| Crystal | Space group | Functional | Result |
|---|---|---|---|
| YK2CsCl6 | Fm-3m, no. 225 | r²SCAN+rVV10 | centre of gravity of the occupied Cs p-orbital PDOS -5.49 eV |
| HfCs2F6 | P6_3mc, no. 186 | DFT-r2SCAN | centre of gravity of the occupied Cs p-orbital PDOS -3.85 eV |
| LiCsF2 | C2/c, no. 15 | DFT-r2SCAN | centre of gravity of the occupied Cs p-orbital PDOS -4.90 eV; energy of the F p band bottom relative to the Cs p band top 2.69 eV |
| rock-salt CsCl | Fm-3m | r²SCAN+rVV10 | centre of gravity of the occupied Cs p-orbital PDOS -5.80 eV; energy of the Cl p band bottom relative to the Cs p band top 5.15 eV |